First-principles data

* Cd2HgSSe2 (P-3m1): WC D(E) averaged from about 0.2 eV below to about 0.2 eV above EF 0.399 states/eV per atom